Task: estimate the HSE12s result for Heusler GaNi2Ti.
Answer: volume of the unit cell 197.3 Å³, number of formula units Z 4 and volume per atom 12.33 Å³